Simulation summary

cubic PtGeTe (P2₁3, cubic) by PET-OMat-S (machine-learned potential) → cell volume 254.5 Å³, number of formula units Z 4
As2O2Se (I4/mmm) by GGA-PBEsol → cell volume 139.4 Å³, number of formula units Z 2, volume per atom 13.94 Å³
cubic Hf-Rh-Cu-Sn compound HfRhCuSn (F4̄3m, cubic) by DFT-LDA → cell volume 253.6 Å³, number of atoms in the cell 16
ZnSnO3 (P2/c) by r²SCAN → cell volume (Z = 4) 222.4 Å³
triclinic C₆H₆N₂O₂Se (P1̄, triclinic) by r²SCAN+D3(BJ) → cell volume (34 atoms) 359.7 Å³, volume per atom 10.58 Å³
hexagonal thallium gallium bismuth iodide TlGaBiI (P6₃mc, hexagonal) by PET-OMAD-S (machine-learned potential) → cell volume (8 atoms) 290.7 Å³
orthorhombic rhenium cobalt boride ReCoB₂ (Amm2, orthorhombic) by MACE-MPA-0 (machine-learned potential) → cell volume (8 atoms) 72.31 Å³, volume per atom 9.039 Å³
trigonal In-Sn-Bi compound InSnBi (P3m1, trigonal) by r²SCAN → cell volume (Z = 1) 86.07 Å³
monoclinic hafnium zirconium carbide Hf₃Zr₂C₂ (P2₁/m, monoclinic) by r²SCAN → cell volume (28 atoms) 485.8 Å³
rhombohedral calcium lead oxide Ca₄PbO₅ (R3̄m, rhombohedral) by r²SCAN → cell volume (hexagonal axes) 436.2 Å³, number of formula units Z 3
isoferroplatinum (FePt₃) by GGA-PBEsol (remark: not the ground state) → cell volume (4 atoms) 57.35 Å³
orthorhombic calcium tantalum oxynitride (CaTaO₂N) (Pmc2₁, orthorhombic) by AM05 → cell volume (20 atoms) 243.2 Å³
Sr-åkermanite (distrontium magnesium disilicate) (P4̄2₁m, tetragonal) by r²SCAN → cell volume 331.4 Å³, number of atoms in the cell 24
monoclinic NaMgBO₃ (C2/c, monoclinic) by DFT-LDA → cell volume 230.8 Å³, number of atoms in the cell 24
CsKTe (F-43m) by PET-OMAD-S+D3(BJ) (machine-learned potential) → cell volume (Z = 4) 574.1 Å³
orthorhombic Sc-Ir-Cu compound ScIrCu (Cmcm, orthorhombic) by HSEsol+SOC → cell volume (Z = 4) 187.7 Å³, volume per atom 15.64 Å³
hexagonal Sr-Mg-Al compound SrMgAl₄ (P6/mmm, hexagonal) by PET-MAD-S 1.6 (machine-learned potential) → cell volume (6 atoms) 134.1 Å³
cubic hafnium iron selenide HfFeSe (F4̄3m, cubic) by GGA-PBEsol → cell volume (Z = 4) 188.9 Å³
tetragonal Ti-W compound TiW₃ (P4/mmm, tetragonal) by r²SCAN → cell volume (4 atoms) 63.15 Å³
triclinic Li₂MgGeSe₃S (P1, triclinic) by r²SCAN+SOC → cell volume (8 atoms) 188.0 Å³, volume per atom 23.50 Å³
orthorhombic Y-Ga compound YGa (Cmcm, orthorhombic) by revPBE+D3 → cell volume 184.9 Å³, number of formula units Z 4, volume per atom 23.11 Å³
BaLi4La (F-43m) by GGA-PBEsol → cell volume 686.9 Å³, number of formula units Z 4, volume per atom 28.62 Å³
Y3CoAl3Sn2 (P-62m) by HSE → cell volume 190.8 Å³, number of atoms in the cell 9
tetragonal Ba-La-Zn compound BaLa₂Zn₃ (P4/mmm, tetragonal) by PET-OMAD-S (machine-learned potential) (remark: doubtful: it relaxed to a cell whose proportions differ from the given one's by over 8%) → cell volume (6 atoms) 161.6 Å³, volume per atom 26.93 Å³
LaYPd4Ge2 (P-6m2) by r²SCAN → cell volume 156.4 Å³, number of formula units Z 1
AlB2-type yttrium diboride (P6/mmm, hexagonal) by rev-vdW-DF2 → cell volume (Z = 1) 36.17 Å³
hexagonal Hf₃Si₃N₈ (P6̄, hexagonal) by PET-OMat-S+D3(BJ) (machine-learned potential) → cell volume (Z = 1) 187.6 Å³, volume per atom 13.40 Å³
rhombohedral Cs₂MgC₂O₆ (R3̄m, rhombohedral) by PBEsol0 (remark: doubtful: it relaxed to a cell whose proportions differ from the given one's by over 8%) → cell volume (hexagonal axes, Z = 3) 504.9 Å³
orthorhombic Sr-Pt-Ag compound Sr₂Pt₂Ag (Immm, orthorhombic) by r²SCAN → cell volume 240.1 Å³, number of formula units Z 2
rhombohedral nickel tantalum niobium selenide NiTaNbSe₆ (R3m, rhombohedral) by r²SCAN+rVV10 → cell volume (hexagonal axes, 27 atoms) 571.9 Å³
Lu2Ir5InB2 (Cmmm) by r²SCAN → cell volume 295.8 Å³, number of atoms in the cell 20, volume per atom 14.79 Å³
tetragonal AuCuBi₂O₂Se₂ (P4̄m2, tetragonal) by TM → cell volume (Z = 1) 142.2 Å³, volume per atom 17.77 Å³